Calculated properties

| Formula | Symmetry | Theory | Unit cell volume [Å³] | Number of atoms in the cell | Volume per atom [Å³] |
|---|---|---|---|---|---|
| SnMo3S6Te2 | P3m1, #156 | rVV10 | 257.6 | 12 | 21.46 |